Simulation summary

| formula | symmetry | theory | result |
|---|---|---|---|
| CoGe2 | Fm-3m | optB88-vdW | unit cell volume (Z = 4) 182.9 Å³ |
| Cd₄Te₃S | P-43m | PBE | unit cell volume 267.9 Å³; number of formula units Z 1; volume per atom 33.48 Å³ |
| Ni₅BiIn₉ | P31m | PBEsol | unit cell volume (Z = 1) 292.8 Å³ |
| Ca₄PAsBr₂ | P2/m | PBEsol | unit cell volume (Z = 1) 213.9 Å³ |
| PNS | I2₁2₁2₁ | LDA | unit cell volume (12 atoms) 196.5 Å³ |
| lanthanum orthotantalate | P-4m2 | r2SCAN | unit cell volume (Z = 1) 75.36 Å³; volume per atom 12.56 Å³ |
| Hf₄TaN₄ | I4/m | r2SCAN+rVV10 | unit cell volume (18 atoms) 223.4 Å³; volume per atom 12.41 Å³ |
| Mg₂HgZnTe₄ | P3m1 | SevenNet-0 (machine-learned potential) | unit cell volume 270.5 Å³; number of formula units Z 1 |
| CaPtSi | P4/nmm | r2SCAN | unit cell volume (6 atoms) 122.8 Å³; volume per atom 20.47 Å³ |
| Mo₅Al₃ | I4/mcm | PBE | unit cell volume (32 atoms) 493.7 Å³ |
| TlCdBr₃ | Pnma | PBEsol | unit cell volume (Z = 4) 582.0 Å³ |
| Cd(C₅H₃O₂N₂)(N₃) | P2₁/c | r2SCAN | unit cell volume (Z = 4) 783.4 Å³; volume per atom 12.24 Å³ |
| NiAgGaAl | F-43m | SevenNet-l3i5 (machine-learned potential) | unit cell volume (Z = 4) 229.1 Å³ |
| chromic fluoride | R-3c | r2SCAN+U | unit cell volume (hexagonal axes) 278.4 Å³; number of atoms in the cell 24 |
| TiTaSi₄ | Pmma | LDA | unit cell volume (Z = 2) 169.1 Å³; volume per atom 14.10 Å³ |
| Zr3In | I4/mmm | PBE | unit cell volume (Z = 2) 180.8 Å³ |